| compound | symmetry | functional | result |
|---|---|---|---|
| AlMn3Cr2 | P4/mmm | rSCAN | DOS within ~0.2 eV of EF 0.511 states/eV per atom |
| molybdenum(III) oxide | R-3c | r2SCAN+U, quasi-harmonic to first order | average linear thermal expansion coefficient at 300 K (r2SCAN+U) 3.4 ppm/K; average linear CTE (300–1000 K, r2SCAN+U) 4.6 ppm/K; Grüneisen γ (r²SCAN+U, 300 K) 0.74; r2SCAN+U thermal pressure coefficient at 300 K 1.95 MPa/K |